First-principles data

When LaFe2B2 in I4/mmm is calculated with r2SCAN meta-GGA, the single-crystal elastic constant C11 is 228 GPa, the single-crystal elastic constant C12 is 77.8 GPa, the single-crystal elastic constant C13 is 98.5 GPa, the single-crystal elastic constant C33 is 170 GPa, the single-crystal elastic constant C44 is 60.7 GPa and the single-crystal elastic constant C66 is 105 GPa.